First-principles data

FeB-type HfSi (Pnma) by the Boltzmann equation for a metal (r2SCAN, scaled by Ziman's formula, with PBEsol's spin-orbit correction) → r2SCAN Ziman electron-phonon resistivity at 77 K, SOC-corrected where applicable 3.19 μΩ-cm
ScHfGaGe$_3$ (Amm2) by the Boltzmann equation for a metal (r2SCAN, scaled by Ziman's formula, with PBEsol's spin-orbit correction) → r2SCAN Ziman electron-phonon resistivity at 77 K, SOC-corrected where applicable 3.28 μΩ-cm